DFT results

At the hybrid DFT (HSE06) level, Cu2Al2Se3S (C2) shows a unit cell volume of 337.0 Å³ and a number of atoms in the cell of 16.

According to DFT (r2SCAN), Ti₅N (C2/c) has a volume of the unit cell of 360.9 Å³ and a number of atoms in the cell of 24.

At the revPBE level, Ta₂Ba₃Se₉ (P2₁/c) (remark: it relaxed far from the starting structure) shows a volume of the unit cell of 1820 Å³ and a number of formula units Z of 4.

At the DFT (LDA) level, GeSiO₄ (C222₁) shows a unit-cell volume of 317.0 Å³ and a number of formula units Z of 4.

According to MACE-MPA-0+D3(BJ) (machine-learned potential), AgGaBr4 (Cmcm) has a conventional cell volume of 807.9 Å³ and a number of atoms in the cell of 24.

According to DFT (r2SCAN), CaSrBa₂ (P4mm) has a conventional cell volume of 228.5 Å³ and a number of formula units Z of 1.

At the DFT (r2SCAN) level, NiLa₃ (Cmcm) shows a unit cell volume (16 atoms) of 494.2 Å³.

According to DFT-PBEsol, PtPd2Cu6 (C2/m) has a unit cell volume (18 atoms) of 226.1 Å³.

According to revTPSS, GaAlNi₁₂Si₂ (I4/mmm) has a volume of the unit cell (32 atoms) of 338.9 Å³.

At the GFN1-xTB (tight binding) level, Ge₇Si (P3m1) shows a conventional cell volume of 192.2 Å³ and a number of formula units Z of 1.

According to DFT (r2SCAN), Sr3Ta4O12 (Im-3m) has a cell volume V (38 atoms) of 510.0 Å³.

At the DFT (r2SCAN) level, Rh₂NaO₄ (Fd3̄m) shows a cell volume of 676.5 Å³, a number of atoms in the cell of 56 and a volume per atom of 12.08 Å³.

According to SG4, InBPSb (R3m) has a volume of the conventional unit cell (hexagonal axes) of 490.0 Å³ and a number of atoms in the cell of 24.

At the MACE-MPA-0 (machine-learned potential) level, IrCu (R-3m) shows a unit cell volume (hexagonal axes) of 80.30 Å³ and a number of formula units Z of 3.

At the DFT (r2SCAN) level, Zr4CN3 (Pmmm) shows a unit-cell volume (8 atoms) of 98.61 Å³.

At the PBEsol+D3(BJ) level, SnI₄ (tin(IV) iodide) (I4̄2m) shows a volume of the conventional unit cell (10 atoms) of 395.4 Å³.

At the optB88-vdW level, BeZnSi2Sb4 (I-4) shows a unit cell volume (16 atoms) of 426.6 Å³.

At the DFT-PBE level, TiZrGe₂Si₂ (C2) shows a volume of the conventional unit cell of 198.1 Å³ and a number of formula units Z of 2.

According to DFT (r2SCAN), Nb5Ni (P4/mmm) has a conventional cell volume (Z = 1) of 100.5 Å³ and a volume per atom of 16.76 Å³.

At the vdW-DF2 level, SnTiCaBaO₆ (F4̄3m) shows a cell volume V of 561.2 Å³ and a number of formula units Z of 4.

At the hybrid DFT (HSE06) level, In3GaAlSb5 (Imm2) shows a unit cell volume (20 atoms) of 651.9 Å³.

At the DFT-PBE level, HgV₂O₆ (mercury(II) metavanadate) (I4₁) shows a unit cell volume (Z = 4) of 2039 Å³ and a volume per atom of 56.63 Å³.

According to TM, Ga₂Sb (P6₃/mmc) has a unit-cell volume of 123.6 Å³ and a number of formula units Z of 2.

According to PET-OMat-S (machine-learned potential), CoMnNa₂As₂ (P4̄m2) has a unit-cell volume (6 atoms) of 109.8 Å³ and a volume per atom of 18.30 Å³.